Computed values

At the r²SCAN+U level, MnEuOSe in #36 shows a mean spins with what they induce (Eu) of 6.98 μB and a mean spins with what they induce (Mn) of 4.89 μB.
According to r2SCAN, Mg2ScY in #123 has a mean spins with what they induce (Sc) of 0.24 μB.
According to r2SCAN, Ni4Ag3SrO12 in #204 has a mean spins with what they induce (Ni) of 0.75 μB.
At the r²SCAN+U level, MoCaF5 in #14 shows a mean spins with what they induce (Mo) of 3 μB.
According to r2SCAN, TiAg2F7 in #15 has a mean spins with what they induce (Ag) of 0.50 μB.
At the r²SCAN+U level, Mn3MgCuO8 in #8 shows a mean spins with what they induce (Cu) of 1 μB.
According to r2SCAN, SnTiFe2 in #123 has a mean spins with what they induce (Fe) of 2.12 μB.
According to r2SCAN, Ir4VY2Si3 in #115 has a mean spins with what they induce (V) of 1.24 μB.
According to r2SCAN, Zn6TaTi2 in #191 has a mean spins with what they induce (Ti) of 0.52 μB.
At the r2SCAN level, ScMnMgS4 in #15 shows a mean spins with what they induce (Mn) of 4 μB.
At the r²SCAN+U level, NaCrCO7P in #4 shows a mean spins with what they induce (Cr) of 2 μB.
At the r2SCAN level, NbFe2Sr3O9 in #164 shows a mean spins with what they induce (Fe) of 4.43 μB.
According to r²SCAN+U, ZrMn2F8 in #82 has a mean spins with what they induce (Mn) of 5 μB.
According to r²SCAN+U+rVV10, LiSrMnCl6 in C2 has a mean spins with what they induce (Mn) of 4 μB.
According to r²SCAN+U, VTl2RbF6 in #14 has a mean spins with what they induce (V) of 2 μB.
At the r2SCAN level, FeCo2Al4 in I4/mmm shows a mean spins with what they induce (Fe) of 1.09 μB and a mean spins with what they induce (Co) of 0.65 μB.
According to r²SCAN+U, MnInB2F8 in #164 has a mean spins with what they induce (Mn) of 4 μB.
At the r2SCAN level, Mn2Fr3Br8 in #166 shows a mean spins with what they induce (Mn) of 4.49 μB.
At the r²SCAN+U level, monoclinic EuI2 shows a mean spins with what they induce (Eu) of 6.96 μB.
At the r2SCAN level, AuCoV6 in #200 shows a mean spins with what they induce (V) of 0.65 μB and a mean spins with what they induce (Co) of 0.88 μB.
At the r²SCAN+U level, schafarzikite-type NiSb2O4 shows a mean spins with what they induce (Ni) of 2 μB.
According to r²SCAN+U, GaInCoO4 in #74 has a mean spins with what they induce (Co) of 3 μB.
According to r²SCAN+rVV10, GdRbSiS4 in #62 has a mean spins with what they induce (Gd) of 7 μB.
According to r²SCAN+U, UCoBa2O6 in #225 has a mean spins with what they induce (Co) of 3 μB.
At the r²SCAN+U level, Sn2MnO6 in #136 shows a mean spins with what they induce (Mn) of 3 μB.
According to r²SCAN+U, MnCaF5 in #14 has a mean spins with what they induce (Mn) of 4 μB.
At the r2SCAN level, OsK5O6 in #12 shows a mean spins with what they induce (Os) of 1 μB.
According to r2SCAN, SrAg2TlF8 in #10 has a mean spins with what they induce (Ag) of 0.50 μB.
According to r²SCAN+rVV10, antifluorite K2ReBr6 in Fm-3m has a mean spins with what they induce (Re) of 3 μB.
At the r2SCAN level, Ca6NiN5 in P63/mcm shows a mean spins with what they induce (Ni) of 0.86 μB.
According to r²SCAN+U, EuPd2P2 in I4/mmm has a mean spins with what they induce (Eu) of 6.97 μB.
At the r2SCAN level, β-MnO2 in P42/mnm shows a mean spins with what they induce (Mn) of 2.87 μB.